First-principles data

Q: What does DFT-r2SCAN give for Ti2MgO4 (space group Cmcm)?
A: The unit cell volume is 273.4 Å³ and the number of formula units Z is 4.

Q: What does DFT-r2SCAN give for Os2LiRbO6 (space group P-31m)?
A: The unit cell volume (10 atoms) is 156.0 Å³.

Task: estimate the PET-OMAD-S (machine-learned potential) result for silicon-II.
Answer: unit cell volume 60.18 Å³ and number of atoms in the cell 4

Q: What does DFT-r2SCAN give for BaSO3 (barium sulfite) (space group P21/m)?
A: The unit cell volume is 163.7 Å³ and the number of atoms in the cell is 10.

Q: What does DFT-HSE06 give for Pd3MgO4 (space group Pm-3n)?
A: The unit cell volume is 181.8 Å³, the number of formula units Z is 2 and the volume per atom is 11.36 Å³.

Task: estimate the DFT-HSE06 result for Pd2PtSn (space group P4/mmm).
Answer: unit cell volume (4 atoms) 64.04 Å³

Task: estimate the DFT-PBEsol result for TiLi2Cs2Te4 (space group P2).
Answer: unit cell volume 318.5 Å³ and number of atoms in the cell 9

Task: estimate the PET-OMAD-S (machine-learned potential) result for HfPd2 (space group I4/mmm).
Answer: unit cell volume (Z = 2) 98.92 Å³